Compound	Space group	Method	Remark	Result
Sr2Hf2S7	C2/m	r2SCAN+rVV10	-	conventional cell volume 499.0 Å³; number of formula units Z 2; volume per atom 22.68 Å³
ZrNF	F-43m	PET-MAD-S 1.6+D3(BJ) (machine-learned potential)	-	cell volume V 137.3 Å³; number of formula units Z 4; volume per atom 11.44 Å³
Na2N2Cl	C2/m	HSE	-	unit-cell volume (Z = 2) 172.3 Å³; volume per atom 17.23 Å³
Cu3Au2Sn	C2/m	PET-OMAD-S (machine-learned potential)	-	cell volume V 182.8 Å³; number of formula units Z 2
B1 PbTe	-	GFN1-xTB (tight binding)	-	volume of the conventional unit cell 241.3 Å³; number of formula units Z 4
Ni7W	P-6m2	r²SCAN	-	unit-cell volume (8 atoms) 88.44 Å³; volume per atom 11.05 Å³
fluorite HfH2	-	SevenNet-l3i5 (machine-learned potential)	-	unit-cell volume (Z = 4) 105.8 Å³; volume per atom 8.819 Å³
wurtzite AlN	P63mc	CHGNet 0.3.0 (machine-learned potential)	-	volume of the unit cell 42.50 Å³; number of atoms in the cell 4
Ni5Mo3	Pmm2	PET-OMat-S (machine-learned potential)	-	unit cell volume (8 atoms) 101.1 Å³
ordered Li0.5Na0.5AlS2	I-4	r²SCAN	-	volume of the conventional unit cell (16 atoms) 342.2 Å³
CoTiTa	Ima2	r2SCAN+SOC	-	unit cell volume 178.0 Å³; number of atoms in the cell 12; volume per atom 14.84 Å³
FeNi	C2/m	r²SCAN	-	volume of the conventional unit cell 44.62 Å³; number of formula units Z 2; volume per atom 11.16 Å³
Au2GeO3	Cc	GGA-PBEsol	-	unit-cell volume 360.0 Å³; number of formula units Z 4
SiO2	P3121	PW91	-	unit cell volume (9 atoms) 121.0 Å³
CuSi2	Pmma	r²SCAN	-	volume of the conventional unit cell 1294 Å³; number of formula units Z 26
BiAgCs2Cl6 double perovskite	-	optB86b-vdW	-	cell volume (Z = 4) 1242 Å³
Heusler Ru2TiSn	Fm-3m	r²SCAN	-	conventional cell volume (16 atoms) 244.3 Å³
Ga2Co4Sc9Si	P4/mmm	r²SCAN	-	cell volume 284.0 Å³; number of atoms in the cell 16; volume per atom 17.75 Å³
Al2In3N3As2	R3m	r2SCAN-L	-	unit cell volume (hexagonal axes) 543.7 Å³; number of atoms in the cell 30
ZnHg3Se2Te2	Cmm2	Stillinger-Weber (force field)	-	conventional cell volume 470.7 Å³; number of formula units Z 2
WGeO4	Pmn21	CHGNet 0.3.0 (machine-learned potential)	doubtful: it relaxed to a cell whose proportions differ from the given one's by over 8%	cell volume 133.5 Å³; number of formula units Z 2; volume per atom 11.12 Å³
Al2IrRhBa	I-4m2	r2SCAN+rVV10+SOC	-	volume of the unit cell 206.3 Å³; number of atoms in the cell 10
AgCu2Sb	P4/mmm	GGA-PBEsol	-	unit cell volume 62.69 Å³; number of formula units Z 1; volume per atom 15.67 Å³
NiPt6Mn	P4/mmm	PET-OMat-S (machine-learned potential)	-	unit cell volume (8 atoms) 118.6 Å³
MgSiSb2	I-42d	GGA-PBEsol	-	unit cell volume (16 atoms) 480.1 Å³; volume per atom 30.00 Å³
Sr3HfTiO7	I4mm	CHGNet 0.3.0 (machine-learned potential)	-	unit cell volume 340.5 Å³; number of formula units Z 2; volume per atom 14.19 Å³
Al3Cu2	P-3m1	SevenNet-0 (machine-learned potential)	-	volume of the conventional unit cell 74.51 Å³; number of atoms in the cell 5
PbBaF6	C2/m	r2SCAN+rVV10	-	unit cell volume 944.0 Å³; number of formula units Z 8
Zn4Rh2Mg3	C2/m	r²SCAN	-	cell volume V (18 atoms) 267.5 Å³; volume per atom 14.86 Å³
VIn3Na3Cl8	R-3m	r2SCAN+U+rVV10	-	conventional cell volume (hexagonal axes) 1202 Å³; number of formula units Z 3
Ni5Pd2Co2	C2/m	EAM (force field)	-	cell volume V 215.3 Å³; number of atoms in the cell 18
BiAlSiS	P3m1	r2SCAN+D3(BJ)	-	unit cell volume 105.2 Å³; number of formula units Z 1